r²SCAN + SOC gives rhombohedral KSmTe2 in R-3m, #166 an intrinsic carrier density at 600 K of 3.7e+14 per cm³ and an intrinsic carrier density at 900 K of 4.2e+16 per cm³.
HSE06 + SOC gives orthorhombic TiRhAs in Pnma, #62 an intrinsic carrier density at room temperature of 6.8e+19 per cm³, an intrinsic carrier density at 600 K of 1.7e+20 per cm³ and an intrinsic carrier density at 900 K of 3.2e+20 per cm³.
HSE06 + SOC predicts that hexagonal ScAgSn in P-62m, #189 has an intrinsic carrier density at room temperature of 3.9e+20 per cm³, an intrinsic carrier density at 600 K of 4.5e+20 per cm³ and an intrinsic carrier density at 900 K of 5.2e+20 per cm³.
HSE06 + SOC gives tetragonal Ta2FePtSn2 in I-42d, #122 an intrinsic carrier density at 900 K of 8.4e+16 per cm³.
HSE06 + SOC gives orthorhombic iridium(IV) sulfide in Pnma, #62 an intrinsic carrier density at 600 K of 6.7e+15 per cm³ and an intrinsic carrier density at 900 K of 4.9e+17 per cm³.
r²SCAN + SOC gives triclinic NbSe2Cl2 in P-1, #2 (remark: The undoped crystal's own electrons and holes change the coefficient by 10 μV/K or more up to 10¹⁸ per cm³ at 900 K, and the second set's often at heavier doping and lower temperature too. Those values hang on the gap, and on giving electrons and holes the same relaxation time. r2SCAN usually makes a gap too narrow. HSE06 gives these bands a gap of 1.87 eV) an intrinsic carrier density at 600 K of 6.7e+15 per cm³ and an intrinsic carrier density at 900 K of 5.3e+17 per cm³.
r²SCAN + SOC gives BaAg2SnSe3S in P1 (remark: The undoped crystal's own electrons and holes change the coefficient by 10 μV/K or more up to 10¹⁸ per cm³ at 600 K and up to 10¹⁹ at 900 K, and the second set's often at heavier doping and lower temperature too. Those values hang on the gap, and on giving electrons and holes the same relaxation time. r2SCAN usually makes a gap too narrow. HSE06 gives these bands a gap of 0.98 eV) an intrinsic carrier density at room temperature of 2.6e+14 per cm³, an intrinsic carrier density at 600 K of 1.1e+17 per cm³ and an intrinsic carrier density at 900 K of 1.3e+18 per cm³.
HSE06 + SOC predicts that tetragonal NaCuTe in P4/nmm, #129 has an intrinsic carrier density at 900 K of 1.9e+15 per cm³.
r²SCAN + SOC gives trigonal Sr2CaTe3 in P-3m1, #164 an intrinsic carrier density at 900 K of 1.2e+15 per cm³.
HSE06 + SOC gives hexagonal Ba3Co(CN)3 in P6_3/m, #176 an intrinsic carrier density at 600 K of 2.5e+15 per cm³ and an intrinsic carrier density at 900 K of 2.1e+17 per cm³.
HSE06 + SOC predicts that tetragonal ordered CaMgGe0.5Si0.5 in P4mm, #99 has an intrinsic carrier density at room temperature of 5.9e+15 per cm³, an intrinsic carrier density at 600 K of 1.5e+18 per cm³ and an intrinsic carrier density at 900 K of 1.2e+19 per cm³.
r²SCAN + SOC gives cubic Ag3Sn2Si3P6 in I-43m, #217 (remark: The undoped crystal's own electrons and holes change the coefficient by 10 μV/K or more up to 10¹⁸ per cm³ at 300 K, up to 10¹⁹ at 600 K and up to 10²⁰ at 900 K, and the second set's often at heavier doping and lower temperature too. Those values, of which some even have their sign reversed, hang on the gap, and on giving electrons and holes the same relaxation time. r2SCAN usually makes a gap too narrow. HSE06 gives these bands a gap of 0.49 eV) an intrinsic carrier density at room temperature of 9.9e+16 per cm³, an intrinsic carrier density at 600 K of 7.9e+18 per cm³ and an intrinsic carrier density at 900 K of 4.3e+19 per cm³.
HSE06 + SOC gives orthorhombic tetraindium tritelluride in Pnnm, #58 an intrinsic carrier density at room temperature of 7.2e+14 per cm³, an intrinsic carrier density at 600 K of 1.5e+17 per cm³ and an intrinsic carrier density at 900 K of 1.7e+18 per cm³.
r²SCAN + SOC gives trigonal AlGeTe3 in P-31m, #162 (remark: The undoped crystal's own electrons and holes change the coefficient by 10 μV/K or more up to 10¹⁸ per cm³ at 900 K, and the second set's often at heavier doping and lower temperature too. Those values hang on the gap, and on giving electrons and holes the same relaxation time. r2SCAN usually makes a gap too narrow. HSE06 gives these bands a gap of 1.39 eV) an intrinsic carrier density at 600 K of 1.1e+15 per cm³ and an intrinsic carrier density at 900 K of 1.3e+17 per cm³.
HSE06 + SOC gives cubic TiRuRhAl in F-43m, #216 an intrinsic carrier density at room temperature of 5.5e+15 per cm³, an intrinsic carrier density at 600 K of 1.3e+18 per cm³ and an intrinsic carrier density at 900 K of 1.1e+19 per cm³.
HSE06 + SOC gives half-Heusler LiInSn in F-43m an intrinsic carrier density at room temperature of 4.2e+19 per cm³, an intrinsic carrier density at 600 K of 5.6e+19 per cm³ and an intrinsic carrier density at 900 K of 8.1e+19 per cm³.